Formula & Space group & Method & Result \\
\hline
tetragonal Zr₅Rh₄Cu & P4/mmm & r²SCAN & mean Bader basin volume (Zr) 13.9 Å³; mean Bader basin volume (Rh) 21.9 Å³; mean Bader basin volume (Cu) 18.6 Å³ \\
monoclinic AgAu₃Ga₂ & C2/c & r²SCAN & mean Bader basin volume (Ag) 17.4 Å³; mean Bader basin volume (Au) 21.1 Å³; mean Bader basin volume (Ga) 13.2 Å³ \\